DFT results

Task: estimate the r2SCAN result for hexagonal Lu(OH)3.
Answer: cell volume 114.8 Å³, number of formula units Z 2 and volume per atom 8.200 Å³

Q: What does EAM (force field) give for tetragonal Zr2Ag [I4/mmm] (remark: doubtful: it relaxed to a cell whose proportions differ from the given one's by over 8%)?
A: The cell volume is 128.4 Å³, the number of atoms in the cell is 6 and the volume per atom is 21.40 Å³.

Task: estimate the PET-OMat-S (machine-learned potential) result for HfSn3O8 [P2/m].
Answer: unit-cell volume (Z = 1) 151.9 Å³ and volume per atom 12.65 Å³

Task: estimate the r2SCAN result for monoclinic Ca3CdSn3 [C2/m].
Answer: unit cell volume (Z = 4) 809.2 Å³

Task: estimate the r2SCAN result for orthorhombic SnGe7 [Pmm2].
Answer: conventional cell volume (8 atoms) 194.0 Å³

Task: estimate the r²SCAN+rVV10 result for orthorhombic Cs2AgF4 [Cmce].
Answer: cell volume 577.4 Å³ and number of formula units Z 4

Task: estimate the HSE03 result for tetragonal VRuGa [I4mm].
Answer: volume of the unit cell (6 atoms) 80.67 Å³

Task: estimate the r²SCAN+D3(BJ) result for LiTiSi2O6 [C2/c].
Answer: unit-cell volume (Z = 4) 415.2 Å³ and volume per atom 10.38 Å³

Q: What does r²SCAN+rVV10 give for tetragonal BaCd2Bi2 [I4/mmm]?
A: The cell volume (10 atoms) is 320.6 Å³.

Q: What does HSE12 give for orthorhombic Pd6AuAl2 [Fmmm]?
A: The conventional cell volume (36 atoms) is 536.6 Å³.

Q: What does EAM (force field) give for tetragonal Zr4PdNi [I422]?
A: The unit cell volume is 236.4 Å³ and the number of formula units Z is 2.

Task: estimate the r2SCAN result for LiCuAl2Se4 [I-4].
Answer: cell volume V (Z = 2) 355.9 Å³ and volume per atom 22.25 Å³